crystal; symmetry; system; theory; remark; result
NiAl (110) deposited on Ta-terminated ε-Fe2N-type Ta2N (10−11); -; -; r2SCAN+rVV10; -; "work of separation (WoS) 4.04 J/m2; work of adhesion (capped at twice the metal surface energy) 4.00 J/m2; angle of contact 0 deg; separation between the metal and substrate slabs 1.70 Å"
rhombohedral N1 Rh1 Ti2; R-3m; -; PET-OMat-S (machine-learned potential); -; lowest ω_opt(Γ) (< 0 if imaginary) 101.0 cm-1
NbRh7; Fm-3m; -; r2SCAN; -; "Nb–Rh nearest-neighbor distance 2.71 Å; shortest Rh–Rh bond length 2.71 Å"
monoclinic Al1 Bi1 Te3; P21/m; -; optB86b-vdW; doubtful: it includes the strain energy of another functional's geometry; enthalpy of formation -0.3 eV atom⁻¹
orthorhombic Au6 Ga1 Mg5; Immm; -; r2SCAN; -; "elastic shear modulus 29.0 GPa; Young's modulus of elasticity 78.9 GPa; Poisson's coefficient ν 0.36; calculated density 11 g/cm^3; bulk modulus B 95.6 GPa; universal anisotropy 3.0"
triclinic Fe4 Ni7 Pt1; P-1; -; r2SCAN; -; local magnetic moment on Pt 0.37 μ_B
tetragonal Ba1 Be4 Li2 O6; P4/ncc; -; r2SCAN; -; "mean Bader effective charge Q_B of Li 0.89 e; mean Bader effective charge Q_B of Ba 1.56 e; mean Bader effective charge Q_B of Be 1.76 e; mean Bader effective charge Q_B of O -1.73 e"
hexagonal Ru3 Ta1; P-6m2; -; r2SCAN; -; "zero-point volume expansion 0.24 % of volume; volume V at T = 300 K 14.73 A^3/atom; crystal density (300 K) 13.65 g/cm^3; static bulk modulus 283 GPa; 0 K bulk modulus 280 GPa; 300 K bulk modulus 276 GPa"
CsPbInCl6; P312; -; r2SCAN+rVV10; -; "In–Cl nearest-neighbor distance 2.53 Å; Pb–Cl nearest-neighbor distance 2.89 Å; Cs–Cl nearest-neighbor distance 3.43 Å"
rhombohedral Cr9 O2 S22 Sr6; R-3; -; r2SCAN; -; "square root of the per-axis mean-square displacement (MSD) of Sr at 298 K 0.136 Å; square root of the per-axis mean-square displacement (MSD) of Cr at 298 K 0.102 Å; square root of the per-axis mean-square displacement (MSD) of O at 298 K 0.121 Å; square root of the per-axis mean-square displacement (MSD) of S at 298 K 0.113 Å"
rhombohedral Cl6 Cu2 Na1 Sb1; R-3; -; r2SCAN+rVV10; -; "in-plane (ab) hole effective mass 8.4 mₑ; c-axis hole mass m_h,c 19 mₑ"
C8H20N2O4; P-1; -; r2SCAN+rVV10; -; "pressure derivative of the band gap -29.9 meV/GPa; calculated band gap volume deformation potential 0.41 eV; calculated volume deformation potential of the minimum direct band gap 0.39 eV; bulk modulus B 13.6 GPa"
tetragonal Ce1 Li1 O4 Ti1; P4/nmm; -; r2SCAN+U; -; "E_hull 30 meV per atom; calculated density 5.05 g/cm^3"
ThSi2-type BaGe2; -; -; r2SCAN; -; "C_abs/V of a small sphere in water (400–700 nm) 18 μm²/μm³; C_abs/V of a small sphere in water (700–1350 nm) 7.2 μm²/μm³"
amorphous Ba-doped Ta2O5 (13 cation % Ba); -; -; r2SCAN+rVV10; a learned potential made the glass; "mass density (ρ) 7.471 g/cm^3; Young's modulus of elasticity 90.8 GPa; average cation coordination number 6.09; average bond distance 2.117 Å; energy of formation from the elements -3.09 eV atom⁻¹"
tetragonal O6 Sc1 Ta1 Zr1; P42nm; 5 GPa; r2SCAN; -; atomic volume 12 A^3/atom
trigonal ordered In0.875Ga0.125Se; P3m1; neutral indium vacancy defect (site 7 of 7), 48 atoms per supercell; r2SCANh; doubtful: the step to a band edge, which was taken from another method's bands, may not hold here; calculated ε(lowest unoccupied) − ε(highest occupied) 0.000 eV
trigonal C2 Hf1 Ta3; P-3m1; -; r2SCAN; metallic, and in good metals electrons carry most of the heat; "Pugh's ductility index (B/G) 1.67; longitudinal sound velocity v_L 5.40 km/s; transverse elastic wave velocity v_t 3.12 km/s; Debye-averaged speed of sound 3.46 km/s; Debye temperature 424 K; κ_min 1.1 W m-1 K-1"
SrFI/TiNBr bilayer; -; -; HSE06 with r2SCAN's spin-orbit shift; -; "calculated band gap of the bottom layer 1.60 eV; calculated band gap of the top layer 5.42 eV"
rhombohedral Ge1 Na1 P1; R3m; neutral phosphorus vacancy defect, 48 atoms per supercell; HSE06; doubtful; "calculated largest energy gap near the Fermi level 0.515 eV; total magnetization of the cell 0.500 μ_B; largest atomic spin magnetic moment 0.043 μ_B"
monoclinic C18H16S2; P21/c; 3 GPa; HSEsol; -; calculated lowest direct band-gap energy E_dir 3.277 eV
tetragonal Sn1 Te3; P4/nmm; P21/m symmetry prior to optimization; r2SCAN+rVV10; -; atomic volume 32 A^3/atom
triclinic C18H18SiSn; P-1; -; r2SCAN+rVV10; -; "electron effective mass for density of states calculations 4.1 mₑ; effective density of states at the conduction band edge at 300 K 2.1e+20 cm^-3; CB1–CB2 separation 0.00 eV; effective mass (holes) 10 mₑ; DOS effective mass m*_DOS (holes) 11 mₑ; effective density of states for holes at T = 300 K 9.3e+20 cm^-3"
tetragonal Au2 Cu1 Sb1; P4/mmm; lattice parameters set to Au2CuBi values; PBEsol; -; avg. Fermi velocity v_F 8.187 10⁵ m/s
orthorhombic Ge1 Li2 Te4 Tl2; Ibam; -; HSE06; -; calculated E_g 0.9 eV
quartz (SiO2); P3221; complex of carbon at the oxygen position and magnesium at the silicon position; PBE0; C_O–Mg_Si(+1) may not be converged; (0/1+) thermodynamic transition level above the valence band edge 4.83 eV
orthorhombic Sc1 Te4 Y3; Cmmm; -; r2SCAN+rVV10; -; "C44 12.1 GPa; C55 78.3 GPa; C66 11.5 GPa"
Pd8Bi; I4/mmm; -; r2SCAN; -; mean interband ε″ (800–2500 nm) 58
monoclinic Cs2 F10 H4 Ti1; P21/c; -; r2SCAN; -; "E_hull 0.0 meV per atom; atomisation energy per atom 4.10 eV atom⁻¹; calculated density 3.33 g/cm^3"
monoclinic As1 Fe1 Se1; P21; -; r2SCAN shifted to the HSE06 gap; -; "long-wavelength refractive index 4.07; high-frequency dielectric constant 16.6; optical constant n at 589 nm 5.03; long-wavelength Δn 0.125; birefringence at a wavelength of 589 nm 0.759; energy at which direct absorption first reaches 1 per micrometre 1.74 eV"
orthorhombic Bi2 Pd3 Sb1; Cmcm; -; r2SCAN; -; atomic volume 22 A^3/atom
orthorhombic Ag1 Bi1 Zr6; Fmmm; -; r2SCAN; -; "interband contribution to ε_2 at 3 eV 16; interband contribution to ε_2 at 5 eV 9.8"